First-principles data

We ran r2SCAN meta-GGA on Sc2RhGeSi (C2/m) and found that its cell volume V (Z = 4) is 347.2 Å³.